Calculations on Cu4RuCo [R-3m, No. 166] with DFT (PBEsol) (remark: another spin order may be lower) yield a total moment μ_tot of 2.94 μB per formula unit.
Calculations on AlInZnO4 [Cmcm, No. 63] with r2SCAN meta-GGA yield a total moment μ_tot of 0.00 μB per formula unit.
Calculations on Pt6Rh2CoSc3 [C2/m, No. 12] with DFT (PBEsol) (remark: another spin order may be lower) yield a total moment μ_tot of 1.82 μB per formula unit.
With r2SCAN+rVV10, we obtain for MoPtS4 [Pm, No. 6] a total moment μ_tot of 0.00 μB per formula unit.
With sX-LDA, we obtain for NiCuBaF6 [C2, No. 5] (remark: another spin order may be lower) a total moment μ_tot of 3.00 μB per formula unit.
Calculations on MnCo3Fe6Ni6 [I4mm] with r2SCAN meta-GGA (remark: another spin order may be lower) yield a total moment μ_tot of 29.88 μB per formula unit.
Calculations on NiCoB [Ima2, No. 46] with PW91 yield a total moment μ_tot of 0.48 μB per formula unit.
With r2SCAN meta-GGA, we obtain for CoCu6O8 [Fm-3m, No. 225] a total moment μ_tot of 0.31 μB per formula unit.
With DFT (PBE), we obtain for Fe2Pt3MnNi2 [Pmm2] (remark: not the ground state) a total moment μ_tot of 11.82 μB per formula unit.
With HSEsol, we obtain for RhBi8Ag7Cs16Br48 [I4/m, No. 87] (remark: the magnetic order is undecided) a total moment μ_tot of 2.00 μB per formula unit.
With r2SCAN meta-GGA, we obtain for Ir5Mg2B2As [P4/mbm, No. 127] a total moment μ_tot of 0.00 μB per formula unit.
With DFT (PBE), we obtain for Ni5PdFeMn [P4/mmm, No. 123] (remark: another spin order may be lower) a total moment μ_tot of 9.67 μB per formula unit.
With r2SCAN+U, we obtain for AgNi3Fe2O4(BO3)2 [P2/m] (remark: the magnetic order is undecided) a total moment μ_tot of 5.00 μB per formula unit.
With DFT-LDA, we obtain for AlFe [Pm-3m, No. 221] (remark: other calculations of this phase find no net moment) a total moment μ_tot of 0.67 μB per formula unit.
With r2SCAN meta-GGA, we obtain for MnCoS2 [P6_3mc, No. 186] a total moment μ_tot of 0.00 μB per formula unit.
Calculations on CuAu-type PtNi with DFT (PBEsol) yield a total moment μ_tot of 1.06 μB per formula unit.